Cs2K2Ta3BiO12 in Fmmm was studied in r2SCAN, where its unit-cell volume equals 1101 Å³ and its number of atoms in the cell equals 80. GaCl2F in P-1 was studied in r2SCAN+rVV10, where its cell volume (80 atoms) equals 1702 Å³. Within r2SCAN, K3YIr2O9 in P6_3/mmc is found to have a cell volume V of 440.7 Å³ and a number of formula units Z of 2. Hf4Ti2PdSb in Pm was studied in PBEsol, where its cell volume equals 150.6 Å³ and its number of formula units Z equals 1. MgNi6Si4 in R-3m was studied in r2SCAN, where its volume of the unit cell (hexagonal axes, Z = 3) equals 385.1 Å³. Within PET-OMAD-S (machine-learned potential), SrAs2S4 in P1 is found to have a cell volume V (Z = 1) of 175.3 Å³. Ba2AgAu6Ga in R-3m was studied in r2SCAN, where its unit-cell volume (hexagonal axes, Z = 3) equals 760.5 Å³ and its volume per atom equals 25.35 Å³. Within r2SCAN, Hf2Mo in C2/m is found to have a unit-cell volume of 235.9 Å³ and a number of atoms in the cell of 12.